With r2SCAN+rVV10, we obtain for C11H16Cl2N2OPd in C2 a mean Bader charge (N) of -1.13 e, a mean Bader charge (H) of 0.08 e, a mean Bader charge (Pd) of 0.71 e, a mean Bader charge (C) of 0.23 e, a mean Bader charge (O) of -1.09 e and a mean Bader charge (Cl) of -0.58 e.
With r²SCAN, we obtain for Ca1 Ni9 Y2 in R3m a mean Bader charge (Ca) of 1.23 e, a mean Bader charge (Y) of 1.63 e and a mean Bader charge (Ni) of -0.50 e.
With r2SCAN+U, we obtain for Ce2 Cl9 Na4 in P-3c1 a mean Bader charge (Na) of 0.89 e, a mean Bader charge (Ce) of 1.87 e and a mean Bader charge (Cl) of -0.81 e.
With r2SCAN+rVV10, we obtain for Ac1 Cs3 Pu2 Te6 in C2/m a mean Bader charge (Cs) of 0.76 e, a mean Bader charge (Ac) of 1.91 e, a mean Bader charge (Pu) of 1.64 e and a mean Bader charge (Te) of -1.25 e.